When plumbic oxide (I4₁/amd) (+1.5% biaxial strain in the (100) plane) is calculated with PBEsol, the lowest optical phonon at the zone centre (negative if imaginary) is 79.37 cm⁻¹. We ran rev-vdW-DF2 on Pb₂S₃ (R-3m) and found that its lowest optical phonon at the zone centre (negative if imaginary) is 39.55 cm⁻¹. We ran r2SCAN on Nb₂Ni₄Al₃Ge₃ (I4/mmm) and found that its lowest optical phonon at the zone centre (negative if imaginary) is 85.43 cm⁻¹. We ran PBEsol on BaIn₂P₂ (P6₃/mmc) and found that its lowest optical phonon at the zone centre (negative if imaginary) is 32.15 cm⁻¹, its mean lattice thermal conductivity at 300 K is 6.640 W/(m K), its lattice thermal conductivity across the c axis at 300 K is 7.770 W/(m K), its lattice thermal conductivity along the c axis at 300 K is 4.380 W/(m K) and its mean lattice thermal conductivity at 300 K with a single isotope of each element is 6.681 W/(m K).